First-principles data

We ran LDA on the copper cobalt sulfide CuCo2S4 (Fd-3m, #227) and found that its cell volume V (Z = 8) is 788.4 Å³.
When Hf3GeO8 (C2/m, #12) is calculated with r²SCAN, the unit cell volume is 281.2 Å³, the number of formula units Z is 2 and the volume per atom is 11.72 Å³.
We ran PET-OMat-S (machine-learned potential) on Zr3SiC (Cmcm) and found that its cell volume V is 344.0 Å³, its number of formula units Z is 4 and its volume per atom is 17.20 Å³.
We ran GGA-PBEsol on Pd2AgSn2 (P3m1) and found that its unit cell volume is 95.38 Å³, its number of formula units Z is 1 and its volume per atom is 19.08 Å³.
When the Zr-Co-In compound Zr2Co2In (P4/mbm, #127) is calculated with GGA-PBE, the unit cell volume (10 atoms) is 171.0 Å³.
When the barium strontium sulfide BaSrS4 (P4/nbm, #125) is calculated with r2SCAN+rVV10, the volume of the conventional unit cell (12 atoms) is 304.7 Å³.
When the lanthanum platinum silicide La2Pt5Si2 (P4/mmm, #123) is calculated with vdW-DF3-opt2, the unit-cell volume (Z = 1) is 167.0 Å³.
When the La-Fe-Ni compound LaFeNi4 (Cmmm, #65) is calculated with GGA-PBE, the cell volume V is 176.5 Å³ and the number of atoms in the cell is 12.
We ran PET-OMat-S (machine-learned potential) on 6H-ZnSe (P63mc) and found that its cell volume V (Z = 6) is 283.6 Å³.
We ran optB88-vdW on Cd3ZnSTeSe2 (Amm2, #38) and found that its unit cell volume (16 atoms) is 464.7 Å³.
When MgCd2S3 (P-3m1) is calculated with HSE06, the volume of the conventional unit cell (Z = 1) is 116.4 Å³.
We ran r²SCAN on Ca6Si2SO (C2/m, #12) and found that its conventional cell volume is 488.2 Å³ and its number of atoms in the cell is 20.
We ran r2SCAN+rVV10 on ScB2N3 (C2/m, #12) and found that its volume of the conventional unit cell is 258.2 Å³ and its number of formula units Z is 4.
We ran LDA on AlBNAs (R3m, #160) and found that its conventional cell volume (hexagonal axes, Z = 3) is 144.5 Å³.
We ran GGA-PBEsol on the Nb-Ir-Pt compound Nb2IrPt5 (I4/mmm, #139) and found that its unit cell volume (16 atoms) is 244.5 Å³.
When Fr2KGaCl6 (Fm-3m) is calculated with SCAN, the unit-cell volume is 1231 Å³ and the number of atoms in the cell is 40.
We ran PET-MAD-S 1.6+D3(BJ) (machine-learned potential) on Cs3H2F (Immm, #71) and found that its cell volume (Z = 2) is 352.0 Å³.
We ran GGA-PBE on the scandium indium nitride Sc5InN6 (C2/m, #12) and found that its unit cell volume is 282.9 Å³, its number of atoms in the cell is 24 and its volume per atom is 11.79 Å³.
We ran r²SCAN on the scandium vanadium ruthenium silicide Sc2VRu5Si2 (P4/mbm, #127) and found that its unit cell volume is 293.8 Å³, its number of formula units Z is 2 and its volume per atom is 14.69 Å³.
We ran SevenNet-0 (machine-learned potential) on YScO3 (R3c) and found that its unit cell volume (hexagonal axes, Z = 6) is 397.8 Å³.
We ran HSE06+D3 on C3H3IN2O3 (P21/m, #11) and found that its unit cell volume (24 atoms) is 322.4 Å³.
We ran r2SCAN+rVV10 on La4N2Cl (R-3m, #166) and found that its unit cell volume (hexagonal axes) is 496.4 Å³ and its number of atoms in the cell is 21.
When B2 LuIr is calculated with GGA-PBE, the unit-cell volume is 37.92 Å³ and the number of formula units Z is 1.
When HfPtS2Se2 (C2/m, #12) is calculated with vdW-DF-C09, the conventional cell volume (Z = 2) is 253.5 Å³ and the volume per atom is 21.13 Å³.
When GeBi2Te4 (Cm, #8) is calculated with rev-vdW-DF2, the volume of the conventional unit cell (14 atoms) is 465.2 Å³.
We ran r2SCAN+rVV10 on CuZnBi (Cmcm) and found that its volume of the unit cell (12 atoms) is 242.0 Å³ and its volume per atom is 20.17 Å³.
We ran r2SCAN+rVV10 on the barium iridium oxide Ba2IrO5 (Pnma, #62) and found that its unit-cell volume (32 atoms) is 474.2 Å³ and its volume per atom is 14.82 Å³.
We ran LDA+U on GeSiN2O (P21, #4) and found that its cell volume is 126.2 Å³ and its number of atoms in the cell is 10.
We ran r²SCAN on Sc4Pd5Cu (P4/mmm) and found that its cell volume V is 168.6 Å³ and its number of formula units Z is 1.
We ran SevenNet-0+D3(BJ) (machine-learned potential) on the scandium gallium oxide ScGaO3 (C2/m, #12) and found that its volume of the conventional unit cell is 238.3 Å³ and its number of atoms in the cell is 20.
We ran r2SCANh on the potassium sodium indium hydride K2NaInH6 (Fm-3m, #225) and found that its conventional cell volume is 589.2 Å³ and its number of formula units Z is 4.
We ran r2SCAN+U on the lithium iron oxide Li5Fe4O9 (I-4m2, #119) and found that its conventional cell volume is 400.0 Å³, its number of atoms in the cell is 36 and its volume per atom is 11.11 Å³.